Computed values

formula	symmetry	theory	volume of the conventional unit cell [Å³]	number of formula units Z
monoclinic zirconium titanium palladium silicide ZrTiPd2Si4	Pm	r2SCAN meta-GGA	125.3	1
tetragonal TaI4Br	P4/n	r2SCAN+D4	501.7	2